Calculated properties

fcc Au (111) deposited on tetragonal PtS (101) by r²SCAN+rVV10 → shortest interfacial contact distance 2.36 angstrom, interface dipole potential step ΔV 0.0948 eV
I4/mmm ZrAl3(101) on Fm-3m ZrO2(110) by r²SCAN+rVV10 → shortest interfacial contact distance 1.78 angstrom, interface dipole potential step ΔV 2.40 eV